Simulation summary

BaGeSb (P-6m2) by DFT-HSE06 => unit cell volume 99.65 Å³, number of formula units Z 1
Cr6CN3 (R3) by DFT-r2SCAN => unit cell volume (hexagonal axes) 290.7 Å³, number of formula units Z 3
Y₄Pt₄Sn₃Ge (P-43m) by MACE-MPA-0 (machine-learned potential) => unit cell volume 293.7 Å³, number of atoms in the cell 12
ScAgP₂Se₆ (P-31c) by r2SCAN+D3(BJ)-ATM => unit cell volume (20 atoms) 489.0 Å³, volume per atom 24.45 Å³
TlAuS₂ (I-42d) by DFT-r2SCAN => unit cell volume (Z = 4) 408.6 Å³, volume per atom 25.54 Å³
K2SiAsP (Ima2) by vdW-DF3-opt1 => unit cell volume (Z = 4) 548.2 Å³
AlAsO₃ (R-3) by DFT-r2SCAN => unit cell volume (hexagonal axes) 391.8 Å³, number of atoms in the cell 30, volume per atom 13.06 Å³
MgZr(SO₄)₃ (R-3) by r2SCAN+rVV10 => unit cell volume (hexagonal axes) 1441 Å³, number of formula units Z 6
LaScOS₂ (P4/nmm) by vdW-DF-cx => unit cell volume (Z = 2) 197.6 Å³
Sn₃S₅Se (Cm) by PET-MAD-S 1.6+D3(BJ) (machine-learned potential) => unit cell volume (18 atoms) 421.8 Å³
Ir by vdW-DF-cx => unit cell volume (4 atoms) 56.86 Å³
Mn₃PtAs (P-4m2) by DFT-HSE06 => unit cell volume (5 atoms) 104.8 Å³
RbBaP (P6₃/mmc) by r2SCAN+rVV10 => unit cell volume 192.3 Å³, number of atoms in the cell 6, volume per atom 32.05 Å³
NaInSe₂ (R-3m) by optB86b-vdW => unit cell volume (hexagonal axes) 290.2 Å³, number of atoms in the cell 12
Co₂CuSn₄ (C2/m) by MACE-MPA-0 (machine-learned potential) => unit cell volume (Z = 2) 264.4 Å³
InAl4PAs4 (Imm2) by AM05 => unit cell volume 468.8 Å³, number of atoms in the cell 20